Computed values

compound, symmetry, case, method, remark, result
tetragonal K2MnBr2F2, I4/mmm, -, r2SCAN+U, -, electron effective mass for density of states calculations 0.44 m0; effective density of states in the conduction band at room temperature 7.4e+18 per cm³; spacing of the two lowest conduction bands in the spin channel of the CBM 0.41 eV; hole effective mass m_p* 2.9 m0; hole DOS effective mass 3.1 m0; valence band effective density of states N_v at room temperature 1.4e+20 per cm³
Zr7As4, C2/m, -, GGA-PBEsol, -, superconducting critical temperature T_c at μ* = 0.10 1.2 K; superconducting critical temperature T_c at μ* = 0.16 0.26 K
monoclinic GeWO5, P21, -, r2SCAN+rVV10, -, volumetric mass density 7.63 g/cm3; formation energy with respect to competing phases 55 meV per atom; cohesive energy 5.91 eV/atom
tetragonal LaPtBi2, P4/nmm, -, MS2, -, electronic DOS in a window of about ±0.2 eV centered on the Fermi energy 0.631 states/eV per atom
rhombohedral AuSn2Sb, R-3m, +1% biaxial strain in the (0001) plane, r²SCAN, without LO-TO splitting, highest-frequency Γ mode without LO–TO splitting 123 cm⁻¹
HfZr3C2S2, P3m1, -, r²SCAN, -, Hf–C nearest-neighbor distance 2.29 Å; Zr–C nearest-neighbor distance 2.32 Å; Hf–S nearest-neighbor distance 2.66 Å; Zr–S nearest-neighbor distance 2.68 Å
tetragonal SrMoO4 (001)/tetragonal CaMoO4 (001), -, -, r2SCAN+rVV10, -, separation work 1.39 J/m²; closest atomic contact across the interface 2.43 Å; interfacial dipole -0.387 eV
tetragonal ThMgGe2, I4/mmm, -, r²SCAN, -, N(E_F) with SOC 0.09 per eV per atom
rhombohedral K3Y3NpSe8, R-3m, -, r2SCAN+rVV10, -, "computed smallest direct band-gap energy E_g,dir 1.57 eV; computed SOC-corrected band gap 1.26 eV"
monoclinic Ge3MoF9, Cc, -, r2SCAN+U, -, 4s orbital population per Ge atom (occupied states) 1.7; occupied Ge 4s band centre relative to the VBM -4.16 eV; 4p orbital population per Ge atom (occupied states) 0.9; occupied Ge 4p band centre relative to the VBM -3.78 eV; 4d orbital population per Mo atom (occupied states) 3.8; occupied Mo 4d band centre relative to the VBM -2.37 eV
orthorhombic SrAu3Sn3, Pmmn, -, r²SCAN, -, partial DOS of Sr 4d states at E_F per eV and Sr atom 0.28; partial DOS of Au 5d states at E_F per eV and Au atom 0.079; partial DOS of Sn 5s states at E_F per eV and Sn atom 0.067; partial DOS of Sn 5p states at E_F per eV and Sn atom 0.39
trigonal LaInTeO6, P-31c, -, r²SCAN, -, conduction-band Fröhlich electron–phonon coupling constant 2.32; polaronic binding energy of a conduction electron 134 meV; electron polaron mass 0.79 m0; effective LO phonon energy ħω_LO 56 meV
orthorhombic K4Cu4SeS3, Imm2, -1.2% biaxial strain in the (010) plane, HSE, -, volume 22 A^3/atom
monoclinic NbNi6Zn5, P2/m, -, r²SCAN, -, unscreened Drude plasma frequency ħω_p 2.85 eV; lowest principal unscreened plasma frequency 2.37 eV; lowest plasmon energy 14.22 eV; plasmonic figure of merit −ε′/ε″ at 633 nm 0.04; percentage of solar radiation absorbed by an opaque slab 40 %; daylight transmittance of a 10 nm film 19 %
hexagonal KSrBe2(BO3)2F, P63/m, -, HSE, -, "computed smallest direct band-gap energy E_g,dir 6.90 eV; computed SOC-corrected band gap 6.74 eV"
Y3Ga5SiO14, P3, -, r²SCAN, -, K/μ 3.86; longitudinal wave speed c_L 6.10 km/s; transverse acoustic velocity 2.68 km/s; v_m 3.02 km/s; θ_Debye 394 K; minimum lattice contribution to the thermal conductivity 1.2 W/(m·K)
tetragonal Ta4NbRu3, P4/mmm, -, r²SCAN, -, R at λ = 450 nm 60 %; R at λ = 550 nm 62 %; R at λ = 633 nm 62 %; R at λ = 650 nm 61 %
W3NbC2Si2, P3m1, -, PBEsol+SOC, -, electronic DOS in a window of about ±0.2 eV centered on the Fermi energy 0.483 states/eV per atom
Ca6Al2NF, Fm-3m, -, r²SCAN, -, partial DOS of Ca 3d states at E_F per eV and Ca atom 0.51; partial DOS of Al 3p states at E_F per eV and Al atom 1.59; partial DOS of N 2p states at E_F per eV and N atom 0.018; partial DOS of F 2p states at E_F per eV and F atom 0.006
rhombohedral NaAuH2, R-3m, -, r²SCAN, -, energy above the convex hull 0.0 meV per atom; cohesive energy 2.53 eV/atom; volumetric mass density 6.38 g/cm3; energy of formation including the spin-orbit interaction -0.231 eV/atom
amorphous SiO2-Y2O3-MgO (molar ratio 67.8:13:19.2), -, -, r²SCAN, a learned potential made the glass, energy of formation -3.128 eV/atom
orthorhombic MgFeGaO4, Imma, -, r2SCAN+U and HSE06, -, "frequency of the most intense IR-active phonon 351 cm⁻¹; band strength A of the most intense IR absorption 1529 km/mol; total IR intensity 4887 km/mol; ω_LO,max 700 cm⁻¹"
CaAg2TiS4, I-42m, -, r²SCAN, -, bulk modulus 52 GPa
PtGaAl, F-43m, -, r²SCAN, -, imaginary part of the interband dielectric function at 0.5 eV 12; imaginary part of the interband dielectric function at 0.75 eV 29; imaginary part of the interband dielectric function at 1 eV 32; imaginary part of the interband dielectric function at 1.25 eV 15; imaginary part of the interband dielectric function at 1.5 eV 8.0; imaginary part of the interband dielectric function at 2 eV 3.6